According to r²SCAN, WNi2RhPt in P21/m has an unscreened plasma energy of the conduction electrons of 2.48 eV, a lowest principal unscreened plasma frequency of 1.96 eV, a solar absorptivity of the opaque material of 36 %, a light transmittance τv of a 10 nm layer of 11 %, a spectral extent of optical hyperbolicity of 0.00 eV and a mean ε2 over 800–2500 nm (interband only, no Drude term) of 59.

According to r²SCAN, Ba5SrMg6 in Immm, orthorhombic has an elastic stiffness constant C44 of 17.9 GPa, an elastic stiffness constant C55 of 5.3 GPa and an elastic stiffness constant C66 of 17.9 GPa.

According to r2SCAN+rVV10, Pnnm NiSb2(010) on Ia-3 Dy2O3(110) (remark: this method failed a lab check: work of separation) has a work of separation of 1.17 J m⁻².

According to r²SCAN, MnZn2 in I4_1/amd, tetragonal has an electric field gradient Vzz at Mn of 1.39 ×10²¹ V/m², a ηQ(Mn) of 0.16, a magnitude of the Mn quadrupole coupling constant of 11.1 MHz and a highest-frequency Mn NQR line of 3.32 MHz.

According to r²SCAN, Mg4GeS6 in Cc, monoclinic has an elastic stiffness constant C46 of -0.1 GPa.

At the r2SCAN shifted to the HSE06 gap level, Li3Rh2NpS6 in C2/m, monoclinic shows a n(0) of 3.28, a high-frequency dielectric constant of 10.7, a refractive index at a wavelength of 589 nm of 2.84, a Δn(λ → ∞) of 0.657, a birefringence at 589 nm of 0.175 and an energy at which direct absorption first reaches 1 per micrometre of 1.41 eV.

According to r2SCAN+rVV10 with HSE06 band edges, F-43m CuI(110) on F-43m CdSe(110) (remark: not checked against measurements) has a valence band offset ΔEv (positive if lower in CdSe) of 0.70 eV and a conduction band offset ΔEc (positive if lower in CdSe) of 1.86 eV.

According to r2SCAN+rVV10, amorphous Al2O3-GeO2-ZrO2-La2O3 (25.5 mol% ZrO2, 24.2 mol% Al2O3 and 10.1 mol% La2O3, balance GeO2) (remark: a learned potential made the glass) has a high-frequency dielectric constant ε∞ of 3.49 and a static dielectric constant ε0 of 14.0.

According to PBEsol, SrCu in Cmcm, orthorhombic has a bulk resistivity at room temperature of 12.3 μΩ cm.

According to r²SCAN, La2RuPt3Si4 in P-4m2 has an electric field gradient Vzz at La of 4.35 ×10²¹ V/m², a ηQ(La) of 0.25, a magnitude of the La quadrupole coupling constant of 21.7 MHz, a highest-frequency La NQR line of 4.61 MHz and a ηQ(Ru) of 0.00.

At the r²SCAN level, Hf2Mn3Si4 in P2_1/c, monoclinic shows a density of electronic states at εF of 0.47 per eV per atom.

According to r2SCAN+rVV10, GeTe2 in I-42d (at 300 K) has a phonon frequency at 50% of cumulative κ_lat (grain size 100 nm) of 33 cm⁻¹ and a phonon frequency at 90% of cumulative κ_lat (grain size 100 nm) of 85 cm⁻¹.

According to r2SCANh, Sr6Nb2O11 in P1, triclinic has a formation energy per atom of -3.15 eV/atom.

At the r²SCAN level, SrAs (100) in Immm, orthorhombic (13.7 Å slab) shows a valence band maximum below the vacuum level of 2.88 eV.

At the r²SCAN level, HfPd5P in P4/mmm shows a minimum Pd–P interatomic distance of 2.45 Å and a minimum Hf–Pd interatomic distance of 2.81 Å.

At the r²SCAN level, RbReO3S in P21/c shows a theoretical lowest direct bandgap of 3.12 eV and a theoretical Eg (with SOC) of 3.08 eV.

According to r²SCAN, petříčekite (copper diselenide) has a clean-limit London penetration depth (r2SCAN, with any spin-orbit correction) of 50 nm, a ξ_clean (r²SCAN, incl. spin-orbit coupling correction, if any) of 1127 nm, a λep⟨(ħω)²⟩ in r²SCAN, including any correction for spin–orbit coupling of 90 meV², an Allen-Dynes logarithmic average frequency ωln (r2SCAN, any SOC correction included) of 11.6 meV and a clean-limit depairing current density of 3.5 MA/cm².

At the HSE06 level, MgNiCo5O12 in P1, triclinic shows a theoretical bandgap of 2.48 eV.

According to r2SCANh, RbCrS2 in C2/c (on the lattice of RbCrSe2) has a theoretical bandgap of 1.80 eV.

According to r2SCAN with HSE06 band edges, a Sn atom occupying an In lattice site (Sn_In) in Bi3InMo2O12 in C2/c, monoclinic (remark: further charges may be stable) has a FWHM at 300 K of the luminescence from hole capture by a centre of charge 0 of 0.63 eV.

According to r²SCAN, Ti6NiSb2 in P-62m, hexagonal has a titanium 3d density of states at the Fermi energy per eV per titanium atom of 0.84, a nickel 3d density of states at the Fermi energy per eV per nickel atom of 0.32, an antimony 5s density of states at the Fermi energy per eV per antimony atom of 0.003 and an antimony 5p density of states at the Fermi energy per eV per antimony atom of 0.044.

According to HSE06, BaSrO4 in C2/m (1 + 1 superlattice) has a mean bond length at the Sr site for 8-fold coordination of 2.627 Å and a mean bond length at the Ba site for 8-fold coordination of 2.742 Å.

At the r2SCAN and HSE06 level, CsCrP2S7 in C2, monoclinic shows an elastic stiffness constant C11 of 75.1 GPa, an elastic stiffness constant C12 of 13.7 GPa, an elastic stiffness constant C13 of 7.2 GPa, an elastic stiffness constant C22 of 47.1 GPa, an elastic stiffness constant C23 of 3.9 GPa and an elastic stiffness constant C33 of 16.3 GPa.

According to r²SCAN, Ti2CrNiIr2Al2 in P-4m2 has a net spin moment of 0.12 μ_B/atom.